| Crystal | Space group | Case | Method | Remark | Result |
|---|---|---|---|---|---|
| KBiP2S6 | P21 | - | r2SCAN + spin-orbit coupling | - | intrinsic σ/τ along the most conductive axis at 900 K 9.4e-05 ×10¹⁸ per Ω m s; σ/τ (no doping, second principal direction, T = 900 K) 6.9e-05 ×10¹⁸ per Ω m s; smallest principal value of intrinsic σ/τ at 900 K 3.9e-05 ×10¹⁸ per Ω m s |
| BaZr(BO$_3$)$_2$ | R-3, no. 148 | - | DFT (r2SCAN) | - | Fröhlich α for holes 7.4; electron Fröhlich coupling constant 5.0 |
| Zr$_4$AsSe$_5$ | C2/m, no. 12 | - | DFT (LDA) | - | calculated band gap 0.00 eV |
| C$_{18}$H$_{10}$F$_2$N$_2$ | P2$_1$/c, no. 14 | - | rVV10 | doubtful | effective mass of electrons 2.34 mₑ |
| BaPdS$_2$ | Cmcm, no. 63 | $\mathrm{F_{S}}$ | r2SCAN+rVV10 with HSE06 band edges | - | unpaired electron count at charge +1 0.00; unpaired electron count at charge 0 1; unpaired electron count at charge -1 0.00 |
| La$_3$MgN | P4/mmm, no. 123 | - | DFT (LDA) | - | V/N 26.0 Å3/atom |
| Ag$_2$Zn$_5$ | C2/m, no. 12 | - | DFT (r2SCAN) | - | ε$_2$ at 3 eV excluding the intraband (Drude) term 9.4; ε$_2$ at 5 eV excluding the intraband (Drude) term 2.4 |
| LiAuCl$_4$ | C2/c, no. 15 | - | DFT (r2SCAN) | - | conduction-band density-of-states effective mass 9.7 mₑ; N$_C$ (300 K) 7.5e+20 per cm³; energy offset of the second conduction band from the first 0.00 eV; effective mass of a hole (m*$_h$) 7.0 mₑ; m$_{dh}$* 7.6 mₑ; effective density of states for holes at room temperature 5.3e+20 per cm³ |